Sc6MoO12 in R-3 by a learned potential, quasi-harmonic to first order, on a structure that the potential relaxed and DFT didn't -> MLIP-predicted c-axis CTE at 300 K 8.1 ×10⁻⁶ K⁻¹